Calculated properties

## Cs3As2Cl9 [P-3m1], at 300 K
r2SCAN+rVV10 results
lattice thermal conductivity within one 100 nm grain (a): 0.49 W/(m K)
lattice thermal conductivity within one 100 nm grain (b): 0.49 W/(m K)
lattice thermal conductivity within one 100 nm grain (c): 0.44 W/(m K)

## orthorhombic SiP2 [Pnma], at 300 K
r2SCAN+rVV10 results
lattice thermal conductivity within one 100 nm grain (a): 6.7 W/(m K)
lattice thermal conductivity within one 100 nm grain (b): 39 W/(m K)
lattice thermal conductivity within one 100 nm grain (c): 1.1 W/(m K)

## Ca3Al2N4 [Pnna], at 300 K
r2SCAN results
lattice thermal conductivity within one 100 nm grain (a): 3.2 W/(m K)
lattice thermal conductivity within one 100 nm grain (b): 4.6 W/(m K)
lattice thermal conductivity within one 100 nm grain (c): 2.7 W/(m K)

## Ba4PdO6 [R-3c], at 600 K
r2SCAN results
lattice thermal conductivity within one 100 nm grain (a): 1.3 W/(m K)
lattice thermal conductivity within one 100 nm grain (b): 1.3 W/(m K)
lattice thermal conductivity within one 100 nm grain (c): 1.6 W/(m K)

## KNd2NbO6 [C2/m], at 300 K
r2SCAN results
lattice thermal conductivity within one 100 nm grain (a): 2.9 W/(m K)
lattice thermal conductivity within one 100 nm grain (b): 3.5 W/(m K)
lattice thermal conductivity within one 100 nm grain (c): 2.4 W/(m K)

## HfP2S6 [R3], at 600 K
r2SCAN+rVV10 results
lattice thermal conductivity within one 100 nm grain (a): 2.4 W/(m K)
lattice thermal conductivity within one 100 nm grain (b): 2.4 W/(m K)
lattice thermal conductivity within one 100 nm grain (c): 0.52 W/(m K)

## orthorhombic Nd2TiO5, at 300 K
r2SCAN results
lattice thermal conductivity within one 100 nm grain (a): 2.6 W/(m K)
lattice thermal conductivity within one 100 nm grain (b): 5.4 W/(m K)
lattice thermal conductivity within one 100 nm grain (c): 2.3 W/(m K)

## Y5Mo2O12 [Pmn21], at 600 K
r2SCAN+U results
lattice thermal conductivity within one 100 nm grain (a): 2.2 W/(m K)
lattice thermal conductivity within one 100 nm grain (b): 1.8 W/(m K)
lattice thermal conductivity within one 100 nm grain (c): 2.0 W/(m K)

## VO(PO4) [P4/n], at 600 K
r2SCAN+rVV10 results
lattice thermal conductivity within one 100 nm grain (a): 5.3 W/(m K)
lattice thermal conductivity within one 100 nm grain (b): 5.3 W/(m K)
lattice thermal conductivity within one 100 nm grain (c): 1.6 W/(m K)

## YOF [Pbca], at 600 K
r2SCAN results
lattice thermal conductivity within one 100 nm grain (a): 2.8 W/(m K)
lattice thermal conductivity within one 100 nm grain (b): 2.3 W/(m K)
lattice thermal conductivity within one 100 nm grain (c): 2.4 W/(m K)

## huntite-type LaFe3(BO3)4, at 600 K
r2SCAN+U results
lattice thermal conductivity within one 100 nm grain (a): 2.3 W/(m K)
lattice thermal conductivity within one 100 nm grain (b): 2.3 W/(m K)
lattice thermal conductivity within one 100 nm grain (c): 1.9 W/(m K)

## Mn2FeGaO6 [P1], at 300 K
r2SCAN+U results
lattice thermal conductivity within one 100 nm grain (a): 5.3 W/(m K)
lattice thermal conductivity within one 100 nm grain (b): 5.3 W/(m K)
lattice thermal conductivity within one 100 nm grain (c): 5.5 W/(m K)